DFT results

Calculations on Ni9InAl2 (P4/mmm) with r2SCAN (remark: metallic, and in good metals electrons carry most of the heat) yield a bulk modulus divided by modulus of rigidity of 2.13, a v_l of 6.10 km/s, a transverse sound velocity of 3.28 km/s, an average elastic wave velocity v_m of 3.66 km/s, a Debye temperature (Θ_D) of 482 K and an amorphous limit of the lattice thermal conductivity of 1.4 W/m·K.

Calculations on Na2NiPuO6 (No. 14) with r2SCAN+U yield a volume magnetization μ_0M of 0.20 T.

Calculations on hexagonal BN(0001) grown on BaAl2O4(0001) with r2SCAN+rVV10 yield a work of separation per unit area of 0.45 J m-2, a shortest nearest-neighbor distance across the interface of 2.24 Å and a dipole-induced potential shift at the interface of -0.74 eV.

Calculations on Sc3Pd5Ag (No. 193) with r2SCAN yield a NN Sc–Pd separation of 2.61 Å, a nearest-neighbour spacing d(Ag–Ag) of 2.76 Å and a nearest-neighbour spacing d(Pd–Pd) of 2.76 Å.

Calculations on In2Ga2STe3 (No. 156) (-1.5% (0001) biaxial strain) with r2SCAN+D3(BJ) yield an E(ε) − E(0) of 3.899 meV atom⁻¹ and an average in-plane stress (tensile positive) of -1.392 GPa.

With r2SCAN, we obtain for Al2O3 (P-31c) a mean net atomic charge of Al from Bader analysis of 2.59 e and a mean net atomic charge of O from Bader analysis of -1.72 e.

With PBEsol, we obtain for Mg5Pt3 (No. 140) a lowest ω_opt(Γ) (< 0 if imaginary) of -28.61 cm-1.

With HSE06, we obtain for AgPdPtO4 (No. 74) a calculated E_g^dir of 1.86 eV.

Calculations on holes in Bi2Te3 (Fmm2) with HSE06+SOC yield an absolute Seebeck coefficient S(T = 900 K) at doping level N = 1e+18 cm⁻³ of -54 μV/K, an absolute Seebeck coefficient S(T = 900 K) at doping level N = 1e+20 cm⁻³ of 177 μV/K and an absolute Seebeck coefficient S(T = 900 K) at doping level N = 1e+21 cm⁻³ of 128 μV/K.

Calculations on Y4InC2Bi (No. 187) with r2SCAN yield a V_zz at the Bi nucleus of -84.0 ×10²¹ V/m², a η_Q(Bi) of 0.00, an absolute value of the nuclear quadrupole coupling constant of bismuth of 857 MHz and a maximum bismuth nuclear quadrupole resonance (NQR) frequency of 143 MHz.

Calculations on BaSrAu2Si2 (No. 187) (1:1 superlattice) with SevenNet-l3i5 (machine-learned potential) yield a Hill-averaged shear modulus G_H of 19.91 GPa, a Hill Young's modulus E_H of 53.62 GPa, an elastic constant C11 of 98.90 GPa, an elastic constant C12 of 60.73 GPa, an elastic constant C13 of 41.76 GPa and an elastic constant C33 of 63.55 GPa.

With PBEsol, we obtain for anhydrous calcium sulfate (No. 31) a lowest ω_opt(Γ) (< 0 if imaginary) of 89.35 cm-1.

Calculations on LaMg7Al5 (No. 44) with r2SCAN yield a nearest-neighbour spacing d(Al–Al) of 2.80 Å, a NN Mg–Al separation of 2.85 Å, a nearest-neighbour spacing d(Mg–Mg) of 2.91 Å and a NN La–Mg separation of 3.39 Å.

Calculations on Ca2CuAl (No. 38) with r2SCAN yield an absorption cross section per unit volume of a small sphere in water from 400 to 700 nm of 39 μm²/μm³ and an absorption cross section per unit volume of a small sphere in water from 700 to 1350 nm of 5.9 μm²/μm³.

Calculations on Pd12Zn3In (No. 123) with r2SCAN yield a mean net atomic charge of Pd from Bader analysis of -0.21 e, a mean net atomic charge of Zn from Bader analysis of 0.57 e and a mean net atomic charge of In from Bader analysis of 0.85 e.

With MACE-MPA-0 (machine-learned potential), we obtain for Mg3Cd3Zn2O8 (No. 99) a lowest ω_opt(Γ) (< 0 if imaginary) of 46.91 cm-1.